Simulation summary

At the DFT-r2SCAN level, Ca2ZrSi4O12 (space group P21/m) shows a field gradient Vzz (Zr) of -5.03 ×10²¹ V/m², a field gradient's asymmetry (Zr) of 0.30, a quadrupole coupling size (Zr) of 21.4 MHz and a highest NQR line (Zr) of 6.31 MHz. According to DFT-r2SCAN, Li3ClF2 (space group Immm) has a field gradient Vzz (Cl) of -1.66 ×10²¹ V/m², a field gradient's asymmetry (Cl) of 0.60, a quadrupole coupling size (Cl) of 3.27 MHz, a highest NQR line (Cl) of 1.73 MHz, a field gradient Vzz (F) of 0.52 ×10²¹ V/m² and a field gradient's asymmetry (F) of 0.10.